Calculated properties

Calculations on orthorhombic Be₂SiS₄ (Pmn2₁) with r2SCAN yield a total spin moment of 0.00 μB per formula unit.
Calculations on Li5BiO5 (C2/m) with HSE06 yield a total spin moment of 0.00 μB per formula unit.
Calculations on monoclinic Tl₅NpS₄ (C2/m) with r2SCAN+rVV10 yield a total spin moment of 3.88 μB per formula unit.
Calculations on hexagonal SrFeO₃ (P6₃/mmc) with r2SCAN yield a total spin moment of 3.33 μB per formula unit.
Calculations on cubic Nb₅W₃ (Im3̄m) with r2SCAN yield a total spin moment of 0.00 μB per formula unit.
With r2SCAN, we obtain for rhombohedral ThMgH₆ (R3̄m) a total spin moment of 0.00 μB per formula unit.
With HSE06, we obtain for BaVS2H (P4/mmm) a total spin moment of 0.00 μB per formula unit.
Calculations on monoclinic Co₂P₂O₇ (P2₁/c) with HSE06 (remark: other calculations of this phase find no net moment) yield a total spin moment of 6.00 μB per formula unit.
With r2SCAN+D4, we obtain for monoclinic SiSeS (P2₁/c) a total spin moment of 0.00 μB per formula unit.
With PBEsol+SOC, we obtain for Pd3FeAg2 (P4/mmm) (remark: another spin order may be lower) a total spin moment of 3.75 μB per formula unit.
With r2SCAN+rVV10, we obtain for MgCdTeS (R3m) a total spin moment of 0.00 μB per formula unit.
With r2SCAN+rVV10, we obtain for tetragonal LaAgTe₂ (P4̄2₁m) a total spin moment of 0.00 μB per formula unit.